DFT results

Er$_3$CuGeS$_7$ in P6$_3$, no. 173 by DFT (r2SCAN) (remark: 4f levels left out) -> energy above hull 0.0 meV/atom, density 5.96 g/cm³ [experiment: density = 6.0248 g/cm³ (hexagonal, calculated from X-ray cell)]
Ca5As3 in P63/mcm by hybrid DFT (HSE06) -> calculated band gap 0.00 eV